DFT results

Within r²SCAN+rVV10, orthorhombic SrPbNdCoTi2O9 (space group Ima2, No. 46) (remark: 4f moments left out) is found to have a total spin moment of 0.00 μB/formula unit.